First-principles data

A (2 1 0)-oriented surface of CaPtIn [Pnma, No. 62] was studied in r²SCAN (remark: on (210), with the saddle 0.68 eV below the gas), where its E<sub>a</sub>(H<sub>2</sub>O(g) dissociative adsorption, r2SCAN) equals 0.00 eV.